{"compound": "Ba2Ni2Si", "space_group": "R-3m", "method": "r2SCAN+rVV10", "total spin moment [μB per formula unit]": 0.9}
{"compound": "tetragonal FeNi₂Ge", "space_group": "P4/mmm", "method": "PBEsol", "remark": "not the ground state", "total spin moment [μB per formula unit]": 2.36}
{"compound": "trigonal Rb₃GdSb₂O₆", "space_group": "P-3m1", "method": "r2SCAN", "total spin moment [μB per formula unit]": 7.00}
{"compound": "rhombohedral FeV₃(PO₄)₆", "space_group": "R3", "method": "r2SCAN+U", "remark": "the magnetic order is undecided", "total spin moment [μB per formula unit]": 5.00}
{"compound": "orthorhombic SiOF₂", "space_group": "Cmcm", "method": "r2SCAN+rVV10", "total spin moment [μB per formula unit]": 0.00}
{"compound": "alpha-V₂O₅", "method": "PBEsol", "total spin moment [μB per formula unit]": 0.00}
{"compound": "hexagonal V₄ReGaC₄", "space_group": "P-6m2", "method": "r2SCAN", "total spin moment [μB per formula unit]": 0.00}
{"compound": "orthorhombic HfZrN", "space_group": "Cmmm", "method": "r2SCAN", "total spin moment [μB per formula unit]": 0.00}
{"compound": "orthorhombic B₂O₃", "space_group": "Pbca", "method": "r2SCAN", "total spin moment [μB per formula unit]": 0.00}
{"compound": "orthorhombic Zr₂Co", "space_group": "Immm", "method": "r2SCAN", "total spin moment [μB per formula unit]": 0.00}
{"compound": "cubic BaFeO₃", "space_group": "Pm-3m", "method": "WC", "total spin moment [μB per formula unit]": 3.51}
{"compound": "Mn4PbO8", "space_group": "C2/m", "method": "PBE+U", "total spin moment [μB per formula unit]": 16.00}
{"compound": "LaEuSbTe", "space_group": "P4/mmm", "method": "r2SCANh", "remark": "the magnetic order is undecided", "total spin moment [μB per formula unit]": 0.00}
{"compound": "rhombohedral ZrSn(BO₃)₂", "space_group": "R-3", "method": "r2SCAN", "total spin moment [μB per formula unit]": 0.00}
{"compound": "cubic Ni₅O₈", "space_group": "F-43m", "method": "r2SCAN+rVV10", "remark": "doubtful", "total spin moment [μB per formula unit]": 0.00}
{"compound": "Ca2Ta2O7", "space_group": "P21", "method": "r2SCAN", "total spin moment [μB per formula unit]": 0.00}
{"compound": "trigonal Rh₄NiAg₅", "space_group": "P3m1", "method": "PBEsol", "remark": "doubtful; another spin order may be lower", "total spin moment [μB per formula unit]": 1.31}
{"compound": "tetragonal USiO₄", "space_group": "I4₁/a", "method": "PBEsol", "remark": "another spin order may be lower", "total spin moment [μB per formula unit]": 2.00}
{"compound": "tetragonal SrRuSi", "space_group": "P4/nmm", "method": "r2SCAN+rVV10", "total spin moment [μB per formula unit]": 0.00}
{"compound": "CdSiS3", "space_group": "Pc", "method": "r2SCAN", "total spin moment [μB per formula unit]": 0.00}
{"compound": "monoclinic CaHg₂O₃", "space_group": "C2/m", "method": "r2SCAN", "total spin moment [μB per formula unit]": 0.00}
{"compound": "rhombohedral W₃Fe", "space_group": "R-3m", "method": "PBEsol", "total spin moment [μB per formula unit]": 0.00}
{"compound": "tetragonal V₈Ru", "space_group": "I4/mmm", "method": "r2SCAN", "total spin moment [μB per formula unit]": 0.00}
{"compound": "orthorhombic InTh₃Te₂", "space_group": "Cmcm", "method": "r2SCAN+rVV10", "total spin moment [μB per formula unit]": 0.00}